HfH in P4/nmm, tetragonal, element: H by a learned potential, harmonic, at constant volume, on a structure that the potential relaxed and DFT didn't -> harmonic heat capacity at 298 K by a learned potential 27.4 J/(mol K)
rock-salt LaSb in Fm-3m by PBEsol, quasi-harmonic to first order, at constant pressure -> isobaric heat capacity Cp at 300 K (PBEsol) 49.6 J/(mol K)